Simulation summary

Ca2PbSnO6 (C2/m) by PBE+D3(BJ) -> cell volume 272.3 Å³, number of atoms in the cell 20, volume per atom 13.61 Å³
Bi2SbSe4 (Imma) by HSE06 -> cell volume (Z = 4) 821.5 Å³
Pb3Ge7 (R3m) by PET-OMAD-S (machine-learned potential) -> cell volume (hexagonal axes) 842.2 Å³, number of formula units Z 3, volume per atom 28.07 Å³
TaMgCN (P4/mmm) by r2SCAN -> cell volume 42.24 Å³, number of atoms in the cell 4, volume per atom 10.56 Å³
Y3MgC (Pm-3m) by r2SCAN -> cell volume (Z = 1) 124.5 Å³
PtZrSi (Pnma) by SevenNet-l3i5 (machine-learned potential) -> cell volume 199.6 Å³, number of formula units Z 4
W2MoNiB3 (Cmcm) by r2SCAN -> cell volume (Z = 4) 287.0 Å³
CdTl2GeTe4 (I-42m) by r2SCAN+rVV10 -> cell volume 506.2 Å³, number of formula units Z 2, volume per atom 31.64 Å³
ZnPbTe2 (R-3m) by SevenNet-l3i5 (machine-learned potential) -> cell volume (hexagonal axes, Z = 3) 352.7 Å³
B5AlN6 (R3) by LDA -> cell volume (hexagonal axes, Z = 3) 232.5 Å³
SnPu3K3S8 (R-3m) by r2SCAN+rVV10 -> cell volume (hexagonal axes) 1247 Å³, number of atoms in the cell 45, volume per atom 27.72 Å³
VSe2 (R3m) by r2SCAN+D3(BJ) -> cell volume (hexagonal axes) 182.6 Å³, number of atoms in the cell 9, volume per atom 20.29 Å³